First-principles data

PET-OMat-S (machine-learned potential) gives Nb2As (I4/mmm) a frequency of the lowest Γ-point optical mode (negative values denote imaginary frequencies) of 86.82 cm^-1.

DFT (PBEsol) gives GaS (Pnnm) (+2% uniaxial strain along [100]) a frequency of the lowest Γ-point optical mode (negative values denote imaginary frequencies) of 62.67 cm^-1, a mean high-frequency relative permittivity of 7.278 and a zero-frequency electronic refractive index (directional average) of 2.698. Experimentally, unstrained GaS (P63/mmc) has a refractive index of 2.715 (at 633 nm). Experimentally, unstrained GaS (hexagonal, P63/mmc) has an electronic permittivity of 6.7 (in the basal plane).

PET-OMat-S (machine-learned potential) predicts that ZnWO4 (I41/a) has a frequency of the lowest Γ-point optical mode (negative values denote imaginary frequencies) of -100.2 cm^-1.

HSE06 hybrid DFT predicts that Fr2TlScCl6 (Fm-3m) has a frequency of the lowest Γ-point optical mode (negative values denote imaginary frequencies) of -26.42 cm^-1.

DFT (PBEsol) predicts that SrMgCu2Zn2 (P-3m1) (same cell size and shape as SrMgAu2Zn2) has a frequency of the lowest Γ-point optical mode (negative values denote imaginary frequencies) of 68.06 cm^-1.

DFT (PBEsol) gives ZrMo3C2N2 (Pmmm) a frequency of the lowest Γ-point optical mode (negative values denote imaginary frequencies) of -237.0 cm^-1.

MACE-MPA-0 (machine-learned potential) gives Ag3PdNi (P2/m) (under 4 GPa) a frequency of the lowest Γ-point optical mode (negative values denote imaginary frequencies) of -35.95 cm^-1.

optB88-vdW gives Ru2NiAl3 (P-3m1) a frequency of the lowest Γ-point optical mode (negative values denote imaginary frequencies) of 179.8 cm^-1.

rVV10 gives GeAsSe (Pnna) (-1.5% biaxial strain in the (001) plane) a frequency of the lowest Γ-point optical mode (negative values denote imaginary frequencies) of 24.10 cm^-1.

DFT (PBEsol) predicts that CrB-type SrSi has a frequency of the lowest Γ-point optical mode (negative values denote imaginary frequencies) of 109.9 cm^-1.

HSE06 hybrid DFT gives ordered HfIn0.5Ga0.5 (P4/mmm) a frequency of the lowest Γ-point optical mode (negative values denote imaginary frequencies) of 81.86 cm^-1.

DFT (PBEsol) predicts that TiW6Ga (Amm2) has a frequency of the lowest Γ-point optical mode (negative values denote imaginary frequencies) of 95.16 cm^-1, a total EPC strength λ of 0.828 and a mean free path l_e of conduction electrons at 300 K of 4.422 nm.

r2SCAN meta-GGA predicts that Sn3Si4Ge7 (R3m) has a frequency of the lowest Γ-point optical mode (negative values denote imaginary frequencies) of 33.82 cm^-1, a κ_l,avg (300 K) of 24.35 W/mK, a c-axis lattice thermal conductivity at 300 K of 13.80 W/mK and a directionally averaged lattice thermal conductivity at 300 K without isotope scattering of 27.90 W/mK.

r2SCAN meta-GGA predicts that B5P2AsBi2 (C2) (under 20 GPa) has a frequency of the lowest Γ-point optical mode (negative values denote imaginary frequencies) of 130.0 cm^-1, a mean high-frequency relative permittivity of 11.38 and a zero-frequency electronic refractive index (directional average) of 3.374.

r²SCAN+D3(BJ) gives gamma-GaSe (under uniaxial strain of -0.8% in the [11-20] direction) a frequency of the lowest Γ-point optical mode (negative values denote imaginary frequencies) of 59.27 cm^-1.

PET-OMAD-S (machine-learned potential) gives RhAl3 (C2/c) a frequency of the lowest Γ-point optical mode (negative values denote imaginary frequencies) of 119.6 cm^-1.

r2SCAN meta-GGA predicts that Ti2NiAu (P4mm) has a frequency of the lowest Γ-point optical mode (negative values denote imaginary frequencies) of 124.8 cm^-1.

HISS gives AgCuF6 (R-3) a frequency of the lowest Γ-point optical mode (negative values denote imaginary frequencies) of 119.3 cm^-1.

rVV10 predicts that C3H6N2S (P21/c) (under 2 GPa) has a frequency of the lowest Γ-point optical mode (negative values denote imaginary frequencies) of 26.97 cm^-1.

spline MEAM (force field) gives open-framework Si (Si24) (sheared by +2.25% between the [010] and [001] axes) a frequency of the lowest Γ-point optical mode (negative values denote imaginary frequencies) of 67.78 cm^-1.

SG4 predicts that ordered Sr0.75Ca0.25Se2 (P2) has a frequency of the lowest Γ-point optical mode (negative values denote imaginary frequencies) of 49.13 cm^-1.

DFT (PBEsol) predicts that LaIr (R-3m) (same cell size and shape as LaCo) has a frequency of the lowest Γ-point optical mode (negative values denote imaginary frequencies) of 79.31 cm^-1.

DFT (PBEsol) gives Ru2CoAl4 (R-3m) (under uniaxial strain of +2% in the [11-20] direction) a frequency of the lowest Γ-point optical mode (negative values denote imaginary frequencies) of 94.06 cm^-1.

r2SCAN meta-GGA gives Al6WO12 (R-3) a frequency of the lowest Γ-point optical mode (negative values denote imaginary frequencies) of 191.2 cm^-1, a mean high-frequency relative permittivity of 3.932, a zero-frequency electronic refractive index (directional average) of 1.983 and a birefringence (n_e − n_o) of -0.035.

GAM predicts that Al2NP (P3m1) (-0.8% isotropic strain within the (11-20) plane) has a frequency of the lowest Γ-point optical mode (negative values denote imaginary frequencies) of 160.1 cm^-1.

r2SCAN meta-GGA predicts that Au2Al2SeS3 (Cm) (same cell size and shape as Au2Ga2SeS3) has a frequency of the lowest Γ-point optical mode (negative values denote imaginary frequencies) of 55.27 cm^-1.

MACE-MPA-0 (machine-learned potential) predicts that Cu2InGaTe4 (I-4) (+1.5% isotropic strain within the (110) plane) has a frequency of the lowest Γ-point optical mode (negative values denote imaginary frequencies) of 55.38 cm^-1.

DFT (PBEsol) gives SrRuSi3 (I4mm) a frequency of the lowest Γ-point optical mode (negative values denote imaginary frequencies) of 142.0 cm^-1, a phonon-limited basal-plane resistivity at 300 K of 25.82 μΩ·cm, a phonon-limited resistivity along the c axis at 300 K of 35.43 μΩ·cm, a total EPC strength λ of 0.467 and a mean free path l_e of conduction electrons at 300 K of 5.838 nm.

N12 predicts that zinc-blende GaSb (F-43m) (+3.6% shear strain between [001] and [110]) has a frequency of the lowest Γ-point optical mode (negative values denote imaginary frequencies) of 214.3 cm^-1.

DFT (PBEsol) gives wurtz-stannite Cu2ZnSiS4 (under uniaxial strain of +0.75% in the [001] direction) a frequency of the lowest Γ-point optical mode (negative values denote imaginary frequencies) of 64.22 cm^-1, a mean high-frequency relative permittivity of 7.703 and a zero-frequency electronic refractive index (directional average) of 2.775.

DFT (PBEsol) predicts that TaAlRu (Pmma) has a frequency of the lowest Γ-point optical mode (negative values denote imaginary frequencies) of 70.90 cm^-1.

MACE-MPA-0 (machine-learned potential) gives TiMn2Ga (Fm-3m) ((001) in-plane biaxial strain of +2.4%, no out-of-plane cell relaxation) a frequency of the lowest Γ-point optical mode (negative values denote imaginary frequencies) of 178.6 cm^-1.